Calculated properties

Au6Ca2Zn9 (P6/mmm, #191) by r2SCAN → Re(ε) at 633 nm -15, imaginary part of the dielectric constant at a wavelength of 633 nm 11
Ba2CaIr (Immm, #71) by r2SCAN+rVV10 → stiffness matrix element C11 40.3 GPa, stiffness matrix element C12 11.0 GPa, stiffness matrix element C13 11.0 GPa, stiffness matrix element C22 60.4 GPa, stiffness matrix element C23 5.7 GPa, stiffness matrix element C33 15.4 GPa